Computed values

orthorhombic KTaB$_{2}$O$_{6}$ (Pmn2$_{1}$)
functional: r2SCAN
remark: has imaginary modes
maximum imaginary frequency in the phonon spectrum (given as negative): -48 cm-1
highest phonon frequency ω$_{max}$: 1537 cm-1
highest zone-center longitudinal optical phonon frequency: 1537 cm-1

triclinic lanthanum silver tungsten oxide (LaAgW$_{2}$O$_{8}$) (P$\bar{1}$)
functional: r2SCAN
remark: has imaginary modes
maximum imaginary frequency in the phonon spectrum (given as negative): -16 cm-1
highest phonon frequency ω$_{max}$: 917 cm-1
highest zone-center longitudinal optical phonon frequency: 917 cm-1

YFeF6 (Fm-3m)
functional: r2SCAN+U
remark: has imaginary modes
maximum imaginary frequency in the phonon spectrum (given as negative): -24 cm-1
highest phonon frequency ω$_{max}$: 635 cm-1

VO2 (C2/m)
functional: r2SCAN+U
remark: has imaginary modes
maximum imaginary frequency in the phonon spectrum (given as negative): -562 cm-1
highest phonon frequency ω$_{max}$: 869 cm-1

hexagonal La$_{4}$FeOS$_{6}$ (P6$_{3}$mc)
functional: r2SCAN
remark: has imaginary modes
maximum imaginary frequency in the phonon spectrum (given as negative): -26 cm-1
highest phonon frequency ω$_{max}$: 401 cm-1
highest zone-center longitudinal optical phonon frequency: 396 cm-1

post-aragonite SrCO3 (Pmmn)
functional: r2SCAN
remark: has imaginary modes
maximum imaginary frequency in the phonon spectrum (given as negative): -65 cm-1
highest phonon frequency ω$_{max}$: 1557 cm-1
highest zone-center longitudinal optical phonon frequency: 1557 cm-1

orthorhombic niobium chromium silicide (Nb$_{2}$Cr$_{4}$Si$_{5}$) (Ibam)
functional: r2SCAN
remark: has imaginary modes
maximum imaginary frequency in the phonon spectrum (given as negative): -104 cm-1
highest phonon frequency ω$_{max}$: 517 cm-1

monoclinic MnSb$_{2}$F$_{8}$ (C2/m)
functional: r2SCAN+U+rVV10
remark: has imaginary modes
maximum imaginary frequency in the phonon spectrum (given as negative): -19 cm-1
highest phonon frequency ω$_{max}$: 589 cm-1
highest zone-center longitudinal optical phonon frequency: 589 cm-1

InTeS (P21/c)
functional: r2SCAN+rVV10
remark: has imaginary modes
maximum imaginary frequency in the phonon spectrum (given as negative): -22 cm-1

BaYCuTeSe2 (Cmcm)
functional: r2SCAN+rVV10
remark: has imaginary modes
maximum imaginary frequency in the phonon spectrum (given as negative): -25 cm-1
highest phonon frequency ω$_{max}$: 215 cm-1
highest zone-center longitudinal optical phonon frequency: 215 cm-1

monoclinic calcium molybdenum oxide (CaMoO$_{4}$) (C2/m)
functional: r2SCAN
remark: has imaginary modes
maximum imaginary frequency in the phonon spectrum (given as negative): -38 cm-1
highest phonon frequency ω$_{max}$: 997 cm-1
highest zone-center longitudinal optical phonon frequency: 997 cm-1

orthorhombic strontium yttrium silver sulfide (SrYAgS$_{3}$) (Cmcm)
functional: r2SCAN
remark: has imaginary modes
maximum imaginary frequency in the phonon spectrum (given as negative): -20 cm-1
highest phonon frequency ω$_{max}$: 305 cm-1
highest zone-center longitudinal optical phonon frequency: 303 cm-1